triclinic C10H8ClCuN2S (P-1) by r2SCAN+rVV10 -> mh* (11° from c) 6.4 m_e, mh* at 7° from [11−1] 20 m_e, mh* at 10° from [1−10] 40 m_e
hexagonal Li2Ca2Si2O7 (P6122) by r²SCAN -> mh (∥ ab) 7.0 m_e
monoclinic C6H15NO4 (C2) by r2SCAN+rVV10 -> hole mass along the a-axis 22 m_e, b-axis hole effective mass 23 m_e
rhombohedral CdZnIn4O8 (cadmium zinc indium oxide) (R3m) by r²SCAN -> mh (∥ ab) 4.5 m_e, hole effective mass along the c axis 3.0 m_e
tetragonal InBr (indium bromide) (I41/amd) by r2SCAN+rVV10 -> mh (∥ ab) 0.26 m_e, hole effective mass along the c axis 16 m_e
orthorhombic Mg2NiO3 (magnesium nickel oxide) (Immm) by r2SCAN+U -> hole mass along the a-axis 0.84 m_e, hole effective mass along the c axis 3.6 m_e, b-axis hole effective mass 12 m_e
Na4Cr3UO14 (P-1) by r²SCAN -> [10−1] hole mass 4.1 m_e
VOF3 (Pna21) by r2SCAN+rVV10 -> b-axis hole effective mass 11 m_e, hole effective mass along the c axis 20 m_e
triclinic C18H20Cd2N10O12 (P-1) by r2SCAN+rVV10 -> hole mass 27° off the a-axis 2.5 m_e, effective hole mass along a direction 23 degrees from the crystallographic b axis 13 m_e, mh* at 3° from [1−11] 23 m_e
orthorhombic AgGaTeSe (I212121) by r2SCAN+rVV10 -> hole effective mass along the c axis 0.50 m_e, hole mass along the a-axis 0.55 m_e, b-axis hole effective mass 0.76 m_e
Ba2PuO5 (C2/c) by r²SCAN -> hole effective mass along the c axis 3.6 m_e, effective hole mass mh along the reciprocal axis a* 27 m_e
trigonal NiSnTeO6 (P-31c) by r2SCAN+U -> mh (∥ ab) 7.1 m_e, hole effective mass along the c axis 1.6 m_e